Calculated properties

wurtz-stannite Ag2CdGeS4, temperature: 300, mass of: Ag, mass: 6.9 / Boltzmann equation in r2SCAN, with Ag's mass set to 6.9 / wave-like tunneling fraction of the lattice thermal conductivity at 300 K from the Boltzmann transport equation in r2SCAN with the mass of one element altered: 12.70 % / relative weight of four-phonon processes in the scattering of heat-conducting phonons at 300 K after changing the mass of one atomic species (r2SCAN Boltzmann transport): 19.5 % / κ-weighted median phonon MFP at 300 K with mass substitution on one element (Boltzmann transport, r2SCAN meta-GGA): 45.8 nm / lattice thermal conductivity along the a axis at 300 K from the Boltzmann transport equation in r2SCAN with the atomic mass of one element changed: 1.95 W m⁻¹ K⁻¹ / r2SCAN lattice thermal conductivity κ_lat in the b direction at 300 K from the Boltzmann transport equation with one element's mass altered: 1.19 W m⁻¹ K⁻¹ / lattice thermal conductivity along the c axis at 300 K (BTE, r2SCAN, one element's mass modified): 1.76 W m⁻¹ K⁻¹
Mg3WN4 (Pmn21), temperature: 300, mass of: W, mass: 24.3 / Boltzmann equation in r2SCAN, with W's mass set to 24.3 / wave-like tunneling fraction of the lattice thermal conductivity at 300 K from the Boltzmann transport equation in r2SCAN with the mass of one element altered: 0.73 % / relative weight of four-phonon processes in the scattering of heat-conducting phonons at 300 K after changing the mass of one atomic species (r2SCAN Boltzmann transport): 3.0 % / κ-weighted median phonon MFP at 300 K with mass substitution on one element (Boltzmann transport, r2SCAN meta-GGA): 136.8 nm / lattice thermal conductivity along the a axis at 300 K from the Boltzmann transport equation in r2SCAN with the atomic mass of one element changed: 44.37 W m⁻¹ K⁻¹ / r2SCAN lattice thermal conductivity κ_lat in the b direction at 300 K from the Boltzmann transport equation with one element's mass altered: 40.05 W m⁻¹ K⁻¹ / lattice thermal conductivity along the c axis at 300 K (BTE, r2SCAN, one element's mass modified): 47.23 W m⁻¹ K⁻¹
Zn2TaN3 (Cmc2_1), temperature: 300, mass of: Zn, mass: 24.3 / Boltzmann equation in r2SCAN, with Zn's mass set to 24.3 / wave-like tunneling fraction of the lattice thermal conductivity at 300 K from the Boltzmann transport equation in r2SCAN with the mass of one element altered: 0.61 % / relative weight of four-phonon processes in the scattering of heat-conducting phonons at 300 K after changing the mass of one atomic species (r2SCAN Boltzmann transport): 4.6 % / κ-weighted median phonon MFP at 300 K with mass substitution on one element (Boltzmann transport, r2SCAN meta-GGA): 210.0 nm / lattice thermal conductivity along the a axis at 300 K from the Boltzmann transport equation in r2SCAN with the atomic mass of one element changed: 24.54 W m⁻¹ K⁻¹ / r2SCAN lattice thermal conductivity κ_lat in the b direction at 300 K from the Boltzmann transport equation with one element's mass altered: 25.24 W m⁻¹ K⁻¹ / lattice thermal conductivity along the c axis at 300 K (BTE, r2SCAN, one element's mass modified): 27.58 W m⁻¹ K⁻¹
Dy2TeSe2 (Immm), temperature: 300, mass of: Dy, mass: 45.0 / Boltzmann equation in r2SCAN, with Dy's mass set to 45 / wave-like tunneling fraction of the lattice thermal conductivity at 300 K from the Boltzmann transport equation in r2SCAN with the mass of one element altered: 2.05 % / relative weight of four-phonon processes in the scattering of heat-conducting phonons at 300 K after changing the mass of one atomic species (r2SCAN Boltzmann transport): 17.2 % / κ-weighted median phonon MFP at 300 K with mass substitution on one element (Boltzmann transport, r2SCAN meta-GGA): 25.4 nm / lattice thermal conductivity along the a axis at 300 K from the Boltzmann transport equation in r2SCAN with the atomic mass of one element changed: 7.40 W m⁻¹ K⁻¹ / r2SCAN lattice thermal conductivity κ_lat in the b direction at 300 K from the Boltzmann transport equation with one element's mass altered: 7.49 W m⁻¹ K⁻¹ / lattice thermal conductivity along the c axis at 300 K (BTE, r2SCAN, one element's mass modified): 4.31 W m⁻¹ K⁻¹
K2SiN2 (Ibam), temperature: 300, mass of: K, mass: 7.0 / Boltzmann equation in r2SCAN, with K's mass set to 7 / wave-like tunneling fraction of the lattice thermal conductivity at 300 K from the Boltzmann transport equation in r2SCAN with the mass of one element altered: 6.81 % / relative weight of four-phonon processes in the scattering of heat-conducting phonons at 300 K after changing the mass of one atomic species (r2SCAN Boltzmann transport): 12.0 % / κ-weighted median phonon MFP at 300 K with mass substitution on one element (Boltzmann transport, r2SCAN meta-GGA): 13.5 nm / lattice thermal conductivity along the a axis at 300 K from the Boltzmann transport equation in r2SCAN with the atomic mass of one element changed: 2.51 W m⁻¹ K⁻¹ / r2SCAN lattice thermal conductivity κ_lat in the b direction at 300 K from the Boltzmann transport equation with one element's mass altered: 2.48 W m⁻¹ K⁻¹ / lattice thermal conductivity along the c axis at 300 K (BTE, r2SCAN, one element's mass modified): 17.23 W m⁻¹ K⁻¹